## Sc2CuGa3 in P3m1
HSE06 results
density of states N(E) averaged over approximately EF ± 0.2 eV: 0.167 states/eV per atom

## RhNi6Cr2 in Fmmm, orthorhombic
r2SCAN results
N_3d(EF) of Cr in states/(eV·Cr atom): 1.08
N_3d(EF) of Ni in states/(eV·Ni atom): 0.91
N_4d(EF) of Rh in states/(eV·Rh atom): 1.14